Simulation summary

PdGa5 [I4/mcm]
functional: r2SCAN meta-GGA
spectral width of the hyperbolic regime: 0.00 eV
absorptive part ε_2 of the interband dielectric function averaged from 800 to 2500 nm: 59

ZrTiAg4 [P4/mmm]
functional: r2SCAN meta-GGA
spectral width of the hyperbolic regime: 0.00 eV
absorptive part ε_2 of the interband dielectric function averaged from 800 to 2500 nm: 32

Sc4IrPt2 [R-3m]
functional: r2SCAN meta-GGA
spectral width of the hyperbolic regime: 0.00 eV
absorptive part ε_2 of the interband dielectric function averaged from 800 to 2500 nm: 26

La5CoAu2 [Pbam]
functional: r2SCAN meta-GGA
spectral width of the hyperbolic regime: 0.00 eV
absorptive part ε_2 of the interband dielectric function averaged from 800 to 2500 nm: 42

Sr2Ag2Ga [C2/m]
functional: r2SCAN meta-GGA
spectral width of the hyperbolic regime: 0.00 eV
absorptive part ε_2 of the interband dielectric function averaged from 800 to 2500 nm: 32

Mg4In3 [Immm]
functional: r2SCAN meta-GGA
spectral width of the hyperbolic regime: 0.00 eV
absorptive part ε_2 of the interband dielectric function averaged from 800 to 2500 nm: 41

Sc2Ni2Zn [C2/c]
functional: r2SCAN meta-GGA
spectral width of the hyperbolic regime: 0.00 eV
absorptive part ε_2 of the interband dielectric function averaged from 800 to 2500 nm: 41

CaB2C2 [P4/mbm]
functional: r2SCAN meta-GGA
spectral width of the hyperbolic regime: 0.30 eV
absorptive part ε_2 of the interband dielectric function averaged from 800 to 2500 nm: 5.4

Fe3Ni [Immm]
functional: r2SCAN meta-GGA
spectral width of the hyperbolic regime: 0.00 eV
absorptive part ε_2 of the interband dielectric function averaged from 800 to 2500 nm: 24

SrNiAuP [P4/nmm]
functional: r2SCAN meta-GGA
spectral width of the hyperbolic regime: 0.00 eV
absorptive part ε_2 of the interband dielectric function averaged from 800 to 2500 nm: 31

CaAu5Ge2 [Immm]
functional: r2SCAN meta-GGA
spectral width of the hyperbolic regime: 0.00 eV
absorptive part ε_2 of the interband dielectric function averaged from 800 to 2500 nm: 33

ZrCu7Al5 [Imm2]
functional: r2SCAN meta-GGA
spectral width of the hyperbolic regime: 0.00 eV
absorptive part ε_2 of the interband dielectric function averaged from 800 to 2500 nm: 42